Calculated properties

crystal & space group & case & functional & remark & result \\
\hline
GeO & Pca21 & - & r2SCAN+rVV10 and r2SCAN & - & mean longitudinal polar phonon 67 meV \\
Mn2Ru4GaGe & R-3m & - & r²SCAN & - & electrons per atom (filled shells, Ga 4p) 2.3; band centre from the Fermi level (filled shells, Ga 4p) -3.82 eV; electrons per atom (filled shells, Ge 4s) 1.3; band centre from the Fermi level (filled shells, Ge 4s) -9.89 eV; electrons per atom (filled shells, Ge 4p) 2.8; band centre from the Fermi level (filled shells, Ge 4p) -4.54 eV \\
Nb$_2$Mg$_4$O$_9$ & P$\bar{3}$c1, no. 165 & - & r2SCAN+U, scaled to measurement & - & energy of Mn²⁺'s emission from r2SCAN+U 1.80 eV \\
Fe4HfSi3 & P4/mmm & -3% biaxial strain in the (001) plane, other dimensions held & r²SCAN & - & mean distance to the nearest neighbour 2.374 Å; shortest distance from Fe to its first shell of neighbours 2.340 Å; longest distance from Fe to its first shell of neighbours 3.084 Å \\
lithium periodate (LiIO$_4$) & P2$_1$/c, no. 14 & (1 0 $\bar{1}$) facet, terminated by a half-occupied layer of O, with a half-occupied layer of O, O, O, I, 2 Li, I, O, O, 2 O, 2 O and O beneath & r²SCAN & - & surface energy 0.3 J/m² \\
Mg$_7$SiN$_6$(0 1 0) surface & Ibam, no. 72 & - & r²SCAN & - & surface energy 1.7 J/m² \\
GeSi3 & P-4m2 & Si vacancy, site 1c at 0.5 0.5 0.5 & r2SCAN with HSE06 band edges & further charges may be stable & zero phonon line (electron capture at charge 0) 0.48 eV \\
GaZn$_2$La$_3$ & Cmmm, no. 65 & - & r²SCAN & - & mean Bader basin volume (La) 25.5 Å³; mean Bader basin volume (Zn) 26.9 Å³; mean Bader basin volume (Ga) 29.7 Å³ \\